DFT results

| Compound | Space group | Method | Calculated excess of the least direct gap over the band gap in TASK [eV] |
|---|---|---|---|
| CaAl2Si2-type BaMg₂As₂ | - | TASK | 0.70 |
| MgHfO2 | R3m | TASK | 1.29 |
| monoclinic Ca₂Sn₃O₈ | C2/m | TASK | 0.27 |
| tetragonal MgIn₂SiP₄ | I-42m | TASK | 0.09 |